Calculated properties

Within r²SCAN, the HoCo2Si2 (103) surface (I4/mmm) (Co termination above Si) is found to have a surface energy σ of 1.98 J m-2.
the W3TeS5 (110) surface (Cmc2_1) was studied in r²SCAN+rVV10, where its surface energy σ equals 1.59 J m-2.
Within r²SCAN+rVV10, the C14H10Li2O6 (10-2) surface (P2_1/c) (H termination above H and 2 C) is found to have a surface energy σ of 0.22 J m-2.
the Sb4(P2Se6)3 (100) surface (P2_1/c) (Se (out of 3 Se) termination above Sb, P, Se, 2 Se (out of 3 Se) and Se) was studied in r²SCAN+rVV10, where its surface energy σ equals 0.37 J m-2.
Within r²SCAN, the MgCd2S2Te (11-20) surface (P3m1) (6.4 Å film) is found to have a surface energy σ of 0.39 J m-2.
Within r²SCAN, a (010)-oriented surface of LaSi (lanthanum monosilicide) (Cmcm) is found to have a surface energy σ of 0.71 J m-2.
Within r²SCAN+rVV10, the Sb3AsTe6 (20-3) surface (P2_1/m) is found to have a surface energy σ of 0.22 J m-2.
Within LDA, the (10-11) surface of AlTa11N12 (R32) is found to have a surface energy σ of 3.20 J m-2.
Within BEEF-vdW, the (001) surface of AuCu3Al2 (I41/amd) (23.0 Å film) (remark: doubtful: it includes the strain energy of another functional's geometry) is found to have a surface energy σ of 1.58 J m-2.
Within HISS, the Pt3Cu4 (11-20) surface (R3m) (4.0 Å film) (remark: doubtful: it includes the strain energy of another functional's geometry) is found to have a surface energy σ of 1.97 J m-2.
the Mo3MnC2 (10-1) surface (Pc) was studied in r²SCAN, where its surface energy σ equals 2.61 J m-2.
Within r²SCAN, the YAgSnSb (110) surface (P4/nmm) is found to have a surface energy σ of 0.83 J m-2.
Within r²SCAN, the W2Al3Ge (010) surface (P1) is found to have a surface energy σ of 1.92 J m-2.
the Fe3Al2Si4 (114) surface (Cmcm) (no spin) was studied in r²SCAN, where its surface energy σ equals 2.01 J m-2.
Within MS1, a (110)-oriented surface of Mg2V2O7 (magnesium pyrovanadate) (C2/m) (5.0 Å film) (remark: doubtful: it includes the strain energy of another functional's geometry) is found to have a surface energy σ of 0.54 J m-2.
Within r²SCAN, the (110) surface of V4Co5Sb5 (I-4) (ending in half a plane of Sb over Co) is found to have a surface energy σ of 1.74 J m-2.
the CaAg2Ga (101) surface (Pnma) was studied in r²SCAN, where its surface energy σ equals 0.84 J m-2.
the CuMg24Cd7O31F (100) surface (Cm) was studied in r²SCAN (remark: may be polar), where its surface energy σ equals 1.24 J m-2.
the Li2Ca2NdYF12 (10-10) surface (P3) was studied in r²SCAN, where its surface energy σ equals 0.70 J m-2.
The (100) surface of RuZn3 (I4/mmm) (9.3 Å film) was studied in HSE (remark: doubtful: it includes the strain energy of another functional's geometry), where its surface energy σ equals 1.75 J m-2.
the 2H-copper(I) aluminate (10-10) surface (P6_3/mmc) was studied in r²SCAN, where its surface energy σ equals 1.15 J m-2.
the DyPtAu (001) surface (Pnma) was studied in r²SCAN, where its surface energy σ equals 1.30 J m-2.
Within r²SCAN, the (001) surface of Ta18PtGe11 (C2) is found to have a surface energy σ of 1.92 J m-2.
Within HSE, the K2TlCl3 (001) surface (Immm) (6.7 Å film) is found to have a surface energy σ of 0.27 J m-2.
Within r²SCAN+rVV10, a (110)-oriented surface of NbAs (niobium monoarsenide) (I4_1md) is found to have a surface energy σ of 2.26 J m-2.
the Fe5Al6 (123) surface (Immm) was studied in r²SCAN, where its surface energy σ equals 1.68 J m-2.
the Ta2NbCo9 (10-11) surface (P-3m1) was studied in r²SCAN, where its surface energy σ equals 2.80 J m-2.
the Tl3TeO6 (11-20) surface (R3) was studied in r²SCAN (remark: perhaps lowered by a distortion), where its surface energy σ equals 0.36 J m-2.
Within r²SCAN, the B6TeO12 (110) surface (Pnnm) is found to have a surface energy σ of 0.69 J m-2.
Within r²SCAN, the gamma-CuTi-type TiAg (001) surface (Ag termination above Ti) is found to have a surface energy σ of 0.96 J m-2.
Within HSE, the RuCoCu2Al6 (11-20) surface (P3m1) (4.1 Å film) (remark: doubtful: it includes the strain energy of another functional's geometry) is found to have a surface energy σ of 1.67 J m-2.
the Na2CaI4 (110) surface (Cmmm) was studied in r²SCAN+rVV10, where its surface energy σ equals 0.22 J m-2.